crystal  symmetry  method  result
Be$_{2}$Zn$_{2}$Se$_{3}$Te  R3m  sX-LDA  volume of the unit cell (hexagonal axes) 499.1 Å³; number of formula units Z 3
Hf$_{2}$TiZrO$_{8}$  P$\bar{4}$2m  PBEsol+U  volume of the unit cell (12 atoms) 127.3 Å³
GaBPSb  P3m1  MACE-MPA-0 (machine-learned potential)  volume of the unit cell (4 atoms) 79.68 Å³
Be2Zn3Se4Te  R3m  PET-MAD-S 1.6 (machine-learned potential)  volume of the unit cell (hexagonal axes) 648.8 Å³; number of formula units Z 3
TiNb$_{2}$MoC$_{2}$  Cm  MACE-MPA-0 (machine-learned potential)  volume of the unit cell (Z = 2) 159.3 Å³
Na$_{2}$Li$_{2}$Ba$_{5}$Pb$_{2}$Sb$_{4}$  P$\bar{3}$m1  r2SCAN  volume of the unit cell (15 atoms) 518.2 Å³
Y2Bi4O8Te  P42/mcm  r²SCAN+rVV10  volume of the unit cell 617.4 Å³; number of atoms in the cell 30
Ti$_{3}$CO$_{3}$  P2$_{1}$/m  r2SCAN  volume of the unit cell 149.0 Å³; number of atoms in the cell 14; volume per atom 10.64 Å³
KSc$_{3}$Te$_{4}$  R$\bar{3}$m  r²SCAN+rVV10  volume of the unit cell (hexagonal axes, Z = 3) 688.3 Å³
IrGe  P2$_{1}$3  PBEsol  volume of the unit cell (8 atoms) 115.1 Å³
Ba$_{2}$La$_{2}$NiAs$_{4}$  P2$_{1}$/c  r2SCAN  volume of the unit cell (Z = 8) 2120 Å³
Cs$_{2}$KNa$_{4}$SbTe$_{2}$  I4/mmm  HSE06+D3  volume of the unit cell 656.6 Å³; number of formula units Z 2